| Crystal | Symmetry | Method | Result |
|---|---|---|---|
| C12H13N7O3 | P-1 | r2SCAN+rVV10 | average Bader volume per C atom 7.5 Å^3; average Bader volume per H atom 5.1 Å^3; average Bader volume per O atom 17.5 Å^3; average Bader volume per N atom 14.1 Å^3 |
| Sr2Pt3Zn4Sn | P-4m2 | r2SCAN | average Bader volume per Sr atom 18.2 Å^3; average Bader volume per Pt atom 27.1 Å^3; average Bader volume per Zn atom 15.3 Å^3; average Bader volume per Sn atom 23.6 Å^3 |
| Ni5IrTe12 | C2/m | r2SCAN+rVV10 | average Bader volume per Ni atom 12.3 Å^3; average Bader volume per Ir atom 20.2 Å^3; average Bader volume per Te atom 28.9 Å^3 |
| In2Ga2Sn | C2/m | r2SCAN | average Bader volume per In atom 25.4 Å^3; average Bader volume per Ga atom 20.3 Å^3; average Bader volume per Sn atom 29.4 Å^3 |
| CaNiAl9 | P63/mmc | r2SCAN | average Bader volume per Ca atom 15.1 Å^3; average Bader volume per Ni atom 30.3 Å^3; average Bader volume per Al atom 16.4 Å^3 |
| Tl2PbPu3O12 | P-1 | r2SCAN+U | average Bader volume per Tl atom 30.5 Å^3; average Bader volume per Pb atom 20.6 Å^3; average Bader volume per Pu atom 13.6 Å^3; average Bader volume per O atom 15.1 Å^3 |
| Ti2VO5(OH) | P2_1/c | r2SCAN+U | average Bader volume per Ti atom 6.8 Å^3; average Bader volume per V atom 8.0 Å^3; average Bader volume per O atom 12.4 Å^3; average Bader volume per H atom 1.6 Å^3 |
| Na3AlV2O8 | P-3m1 | r2SCAN | average Bader volume per Na atom 8.6 Å^3; average Bader volume per Al atom 3.2 Å^3; average Bader volume per V atom 7.3 Å^3; average Bader volume per O atom 15.6 Å^3 |
| RbLiMgPo2 | I-4m2 | r2SCAN+rVV10 | average Bader volume per Rb atom 31.2 Å^3; average Bader volume per Li atom 4.0 Å^3; average Bader volume per Mg atom 7.9 Å^3; average Bader volume per Po atom 62.4 Å^3 |
| CsZnInAs2 | C2/m | r2SCAN+rVV10 | average Bader volume per Cs atom 39.7 Å^3; average Bader volume per Zn atom 15.8 Å^3; average Bader volume per In atom 23.2 Å^3; average Bader volume per As atom 34.5 Å^3 |
| Rb5TcO4F2 | Amm2 | r2SCAN | average Bader volume per Rb atom 26.5 Å^3; average Bader volume per Tc atom 13.9 Å^3; average Bader volume per O atom 19.2 Å^3; average Bader volume per F atom 18.6 Å^3 |
| AgZn5Al4 | C2/m | r2SCAN | average Bader volume per Ag atom 20.4 Å^3; average Bader volume per Zn atom 16.2 Å^3; average Bader volume per Al atom 13.2 Å^3 |